When rubidium beryllium hydride (Rb₄BeH₆) in Cm is calculated with r²SCAN, the electron mass parallel to the b-axis is 1.0 m0, the electron effective mass me* at 8° from the (001) normal is 1.5 m0 and the conduction-band effective mass at 8° from the a axis is 2.4 m0. When ZnCaPF in P4/nmm is calculated with r²SCAN, the effective mass of electrons in the (001) plane is 0.21 m0 and the c-axis electron effective mass is 1.6 m0. We ran r2SCAN+U on ZnNi2AsO6 in P1 and found that its electron m* at 12° relative to the c axis is 3.0 m0 and its conduction-band effective mass at 14° from the a axis is 6.6 m0. We ran r2SCAN+rVV10 on Al₂AsSe₄ in P4/nnc and found that its effective mass of electrons in the (001) plane is 0.57 m0 and its c-axis electron effective mass is 1.1 m0. When Ga5I4Br in I4 is calculated with r2SCAN+rVV10, the effective mass of electrons in the (001) plane is 0.32 m0 and the c-axis electron effective mass is 0.33 m0. We ran r2SCAN+rVV10 on In₂ZnSeS₃ in P2/m and found that its electron effective mass me* at 4° from the (001) normal is 0.21 m0 and its electron mass transverse to that direction is 0.18 m0. We ran r²SCAN on palladium titanium oxide (PdTiO₄) in I4₁md and found that its effective mass of electrons in the (001) plane is 1.1 m0 and its c-axis electron effective mass is 0.92 m0. We ran r²SCAN on potassium sodium rhenium oxide (K₃NaRe₂O₉) in P6₃/mmc and found that its effective mass of electrons in the (001) plane is 6.7 m0 and its c-axis electron effective mass is 1.5 m0. We ran r²SCAN on sodium silver fluoride (NaAg₂F₃) in Pmmn and found that its c-axis electron effective mass is 0.47 m0, its electron mass parallel to the b-axis is 0.54 m0 and its me* along a is 0.58 m0. We ran r2SCAN+rVV10 on potassium copper arsenide (K₂CuAs) in Cmcm and found that its c-axis electron effective mass is 0.21 m0, its me* along a is 0.76 m0 and its electron mass parallel to the b-axis is 0.86 m0. When HgBiO₂Cl in P2₁/m is calculated with r2SCAN+rVV10, the conduction-band effective mass at 2° from the a axis is 0.57 m0, the electron mass parallel to the b-axis is 1.1 m0 and the electron effective mass me* at 2° from the (001) normal is 3.9 m0. When Li8SnO6 in R-3 is calculated with r²SCAN, the effective mass of electrons in the (001) plane is 0.68 m0 and the c-axis electron effective mass is 0.58 m0.